{"compound": "tetragonal Rb2TeBr6", "space_group": "I4/m", "method": "r2SCAN+rVV10", "bulk/shear modulus ratio": 2.87, "P-wave velocity V_P [km s⁻¹]": 2.38, "shear sound velocity [km s⁻¹]": 1.16, "average elastic wave velocity v_m [km s⁻¹]": 1.31, "Debye temperature [K]": 120, "glass limit of κ_lat [W/(m·K)]": 0.25}
{"compound": "melt-quenched amorphous La-Ti (50 at.% Ti, balance La)", "method": "DFT (r2SCAN)", "remark": "a learned potential made the glass; the alloy has partly unmixed", "harmonic heat capacity at 100 K [J/g·K]": 0.204, "harmonic heat capacity at 150 K [J/g·K]": 0.233, "harmonic heat capacity at 200 K [J/g·K]": 0.247, "harmonic heat capacity at 250 K [J/g·K]": 0.254, "harmonic heat capacity at room temperature [J/g·K]": 0.257, "harmonic heat capacity at 400 K [J/g·K]": 0.262}
{"compound": "SnPt2S2Se4", "space_group": "C2/m", "method": "HSE06+D3(BJ)", "calculated band gap E_g [eV]": 0.49}
{"compound": "2H-SiC", "space_group": "P63mc", "system": "Co on Si's site", "method": "hybrid DFT (HSE06)", "zero-phonon energy for hole capture at a centre of charge -2 [eV]": 1.66, "structural relaxation energy after a defect of charge -2 captures a hole [eV]": 0.29, "mean phonon energy of the q → q + 1 hole-capture transition with q = -2 [meV]": 86, "lower bound on the electron–phonon coupling strength (Huang–Rhys S) for hole capture at defect charge -2": 3.4, "classical hole capture barrier (q = -2) [eV]": 1.62, "free-to-bound emission peak (radiative hole capture, initial q = -2) [eV]": 1.37}
{"compound": "La3NS3", "space_group": "Pnma", "system": "calculated at 300 K", "method": "DFT (r2SCAN)", "cubic anharmonic force as a percentage of the harmonic force at classical thermal displacements": 15, "percent of heat-carrying phonon scattering due to four-phonon processes": 5, "coherences' conductivity κ_C as a percentage of total lattice thermal conductivity": 8}
{"compound": "YZrAs", "space_group": "I4/mmm", "method": "DFT (r2SCAN)", "reflectivity for light of wavelength 450 nm [%]": 44, "reflectivity for light of wavelength 550 nm [%]": 46, "reflectivity for light of wavelength 633 nm [%]": 46, "reflectivity for light of wavelength 650 nm [%]": 47}
{"compound": "HfTi4N6", "space_group": "Cmcm", "system": "(001) surface", "method": "DFT (r2SCAN)", "E_surf [J m⁻²]": 1.81}
{"compound": "Gd12Ga4O23", "space_group": "Pm", "method": "DFT (r2SCAN)", "calculated density [g/cm^3]": 7.58, "signed distance to the hull of all other phases (positive above) [meV atom⁻¹]": 32, "energy of cohesion [eV atom⁻¹]": 6.51}
{"compound": "BiRhIrO6", "space_group": "P42nm", "method": "DFT (r2SCAN)", "slope of ln(magnetic moment) vs. ln(volume)": 3.66, "modulus of hydrostatic compression [GPa]": 175}
{"compound": "Cu2MgSn3S8", "space_group": "R-3m", "method": "DFT (r2SCAN)", "d_NN(Cu–S) [Å]": 2.28, "d_NN(Mg–S) [Å]": 2.56, "d_NN(Sn–S) [Å]": 2.56}
{"compound": "NbFe4Al3", "space_group": "P4/mmm", "method": "DFT (r2SCAN)", "elastic tensor component C11 [GPa]": 282, "elastic tensor component C12 [GPa]": 18.9, "elastic tensor component C13 [GPa]": 93.6, "elastic tensor component C33 [GPa]": 226, "elastic tensor component C44 [GPa]": 105, "elastic tensor component C66 [GPa]": 18.6}
{"compound": "YNi3Ga2", "space_group": "P6/mmm", "method": "DFT (r2SCAN)", "σ_abs/V for a small spherical nanoparticle in water at λ = 400–700 nm [μm²/μm³]": 20, "σ_abs/V for a small spherical nanoparticle in water at λ = 700–1350 nm [μm²/μm³]": 5.2}
{"compound": "glassy Si0.58C0.19H0.16O0.07 (2.292 g/cm3)", "method": "r2SCAN+rVV10", "remark": "a learned potential made the glass", "Cahill-Pohl minimum thermal conductivity at room temperature [W/(m·K)]": 1.3, "κ_min (Cahill-Pohl, high-T limit) [W/(m·K)]": 1.6, "longitudinal sound velocity v_l [km s⁻¹]": 7.61, "v_T [km s⁻¹]": 4.62}
{"compound": "CsAg3Cd4F12", "space_group": "Im-3", "method": "DFT (r2SCAN)", "electron density-of-states effective mass [m_0]": 0.45, "conduction band effective density of states N_c at room temperature [cm⁻³]": 7.5e+18, "energy of the next conduction band above the lowest one [eV]": 3.78, "effective mass of a hole (m*_h) [m_0]": 35, "hole DOS effective mass [m_0]": 26, "N_v at room temperature [cm⁻³]": 3.3e+21}
{"compound": "CeSiO4", "space_group": "I41/amd", "system": "calculated at 600 K", "method": "DFT (r2SCAN)", "a-axis lattice thermal conductivity [W/(m·K)]": 5.1, "lattice thermal conductivity κ_l in the b direction [W/(m·K)]": 5.1, "c-axis lattice thermal conductivity [W/(m·K)]": 6.4}
{"compound": "CaMgTaN3", "space_group": "P21/m", "system": "neutral H interstitial, 24-atom cell, from the pure elements", "method": "SevenNet-0 (machine-learned potential)", "E_f [eV]": 0.43}